According to MS-PBEl, ZrZnAl2 (space group P4/mmm, No. 123) has a unit cell volume (Z = 1) of 67.44 Å³.
According to DFT-LDA, ordered Hf0.5Zr0.5Se2 (space group P-3m1, No. 164) has a volume of the conventional unit cell (12 atoms) of 279.3 Å³ and a volume per atom of 23.28 Å³.
At the DFT (PBEsol) level, barium sulfate (space group F-43m, No. 216) shows a conventional cell volume (24 atoms) of 380.8 Å³.
According to r2SCAN meta-GGA, ordered In0.5Ga0.5N (space group P3m1, No. 156) has a volume of the conventional unit cell of 108.0 Å³, a number of atoms in the cell of 8 and a volume per atom of 13.51 Å³.
At the DFT (PBE) level, B2NP (space group P-4m2, No. 115) shows a unit cell volume of 35.07 Å³ and a number of formula units Z of 1.
At the r2SCAN meta-GGA level, cubic antiperovskite Sr3SnO shows a volume of the unit cell of 136.3 Å³ and a number of formula units Z of 1.
At the r2SCAN meta-GGA level, MnAlSi (space group Fdd2, No. 43) shows a volume of the unit cell of 285.8 Å³, a number of formula units Z of 8 and a volume per atom of 11.91 Å³.
At the r²SCAN+U level, Fe3VO6 (space group C2/c) shows a unit cell volume of 876.0 Å³ and a number of formula units Z of 8.
At the OFR2 level, ordered HgSe0.75Te0.25 (space group R3m, No. 160) shows a unit cell volume (hexagonal axes) of 731.6 Å³ and a number of atoms in the cell of 24.
According to r²SCAN+rVV10, ZrHf2SeS5 (space group Cm, No. 8) has a conventional cell volume of 414.2 Å³, a number of formula units Z of 2 and a volume per atom of 23.01 Å³.
According to rigid-ion Morse (force field), GeSi2O6 (space group C2, No. 5) has a unit cell volume (Z = 2) of 247.4 Å³.
At the DFT (PBEsol) level, ordered InP0.5As0.5 (space group P4/mmm, No. 123) shows a conventional cell volume (4 atoms) of 85.75 Å³.
According to r2SCAN meta-GGA, Rb3Y18Sn4Se17 (space group C2/m, No. 12) has a unit cell volume (Z = 2) of 2279 Å³ and a volume per atom of 27.13 Å³.
At the r2SCAN meta-GGA level, IrPtCuGa (space group F-43m, No. 216) shows a conventional cell volume (Z = 4) of 217.1 Å³ and a volume per atom of 13.57 Å³.
According to BLYP, ordered Ti0.75Zr0.25 (space group Cmmm, No. 65) has a unit cell volume of 155.3 Å³, a number of atoms in the cell of 8 and a volume per atom of 19.41 Å³.
According to DFT (PBEsol), Ca4MgTe5 (space group R-3m, No. 166) has a unit cell volume (hexagonal axes, 30 atoms) of 903.5 Å³.